First-principles data

Q: What does r2SCAN+U give for monoclinic Ti3Ni3Te2O16 (Cm)?
A: The ratio of bulk modulus to shear modulus is 2.07, the longitudinal wave velocity is 6.30 km s⁻¹, the transverse sound velocity is 3.41 km s⁻¹, the average sound velocity is 3.81 km s⁻¹, the Debye temperature is 503 K and the amorphous limit of the lattice thermal conductivity is 1.4 W m⁻¹ K⁻¹.

Task: estimate the r2SCAN result for monoclinic Zn3Cr4Nb2C3 (C2/c).
Answer: principal component of the electric field gradient at the niobium site 1.70 ×10²¹ V/m², electric field gradient asymmetry η at the niobium nucleus 0.64, magnitude of the Nb quadrupole coupling constant 13.2 MHz and maximum niobium nuclear quadrupole resonance (NQR) frequency 2.12 MHz

Q: What does PBEsol give for trigonal Ag2CaBaAs2 (P-3m1) (+2% isotropic strain within the (11-20) plane) (remark: doubtful: differences from other cells or methods may come from unequal k-meshes, smearings or other settings)?
A: The lowest q = 0 optical phonon frequency ν_opt (minus sign if imaginary) is 31.43 cm-1.

Task: estimate the r2SCAN result for a (011) slab of monoclinic In5S5Cl (P2_1/m).
Answer: surface energy 0.39 J m-2

Q: What does r2SCAN with HSE06 band edges give for the P_{Si} defect in orthorhombic AlTlSiO4 (Pnma)?
A: The E(0/+) - E_VBM is 4.78 eV and the donor ionization energy (0/+) is 0.04 eV.

Q: What does r2SCAN give for the neutral V_{Sb} defect (site 1 of 4) in monoclinic Al4Ga3P3Sb4 (Cm) (periodic cell with 42 atoms)?
A: The computed largest energy gap near the Fermi level is 0.433 eV and the computed E_gap (HOMO-LUMO) is 0.000 eV.

Task: estimate the r2SCAN result for Y2Ag3Sn (Fmmm).
Answer: Re εr at 633 nm wavelength -4.6 and ε2 at 633 nm 12

Task: estimate the rev-vdW-DF2 result for rhombohedral Li3O2F (R-3c).
Answer: atomic volume 8.4 Å^3/atom

Task: estimate the r2SCAN result for orthorhombic PdIr3Ti4 (Pmma).
Answer: plasma frequency ωp 3.19 eV, Fermi-surface rms average of vF 2.69 ×10⁵ m/s, ρ·λ 14.4 ×10⁻¹⁶ Ω m², smallest principal plasma frequency 2.72 eV, max. plasma freq. 3.94 eV and ρ0λ along the best axis 9.89 ×10⁻¹⁶ Ω m²

Q: What does PET-MAD-S 1.6 (machine-learned potential) give for rhombohedral Li2CsAs (R-3m)?
A: The Voigt–Reuss–Hill shear modulus is 13.71 GPa, the Young's modulus (Voigt–Reuss–Hill average) is 33.34 GPa, the c11 is 64.47 GPa, the c12 is 7.31 GPa, the c13 is 2.05 GPa and the c33 is 33.97 GPa.

Task: estimate the r2SCAN+rVV10 result for monoclinic Sn4AuSb2 (C2/m).
Answer: Re εr at 633 nm wavelength -6.8 and ε2 at 633 nm 25

Task: estimate the r2SCAN result for orthorhombic VCaKO4 (Cmcm).
Answer: convex hull distance ΔE_hull 0.0 meV/atom, cohesive energy of the solid 5.56 eV atom⁻¹ and D_calc 3.05 g/cm3